First-principles data

Ga4AlP2As3 (Imm2), Ge substituting for As (site 2 of 3), 1 in 15 by HSE -> calculated largest eigenvalue gap in the neighborhood of the Fermi level 1.771 eV, calculated energy gap between occupied and unoccupied states 0.000 eV
WTe2 (tungsten telluride), Bi replacing Te (BiTe) in a sheet, site fraction 1/24 by r²SCAN -> calculated largest eigenvalue gap in the neighborhood of the Fermi level 1.063 eV, calculated energy gap between occupied and unoccupied states 0.000 eV
trigonal Cs2La2SSe3 (P3m1), Bi replacing Se (BiSe) (site 3 of 3), site fraction 1/12 by HSE -> calculated largest eigenvalue gap in the neighborhood of the Fermi level 1.360 eV, calculated energy gap between occupied and unoccupied states 0.000 eV, cell spin magnetic moment 1 μB, largest atomic spin magnetic moment 0.368 μB
rhombohedral Ba2AuP (R3m), Si replacing P (SiP), site fraction 1/7 by HSE -> calculated largest eigenvalue gap in the neighborhood of the Fermi level 0.671 eV, calculated energy gap between occupied and unoccupied states 0.671 eV, cell spin magnetic moment 1 μB, largest atomic spin magnetic moment 0.139 μB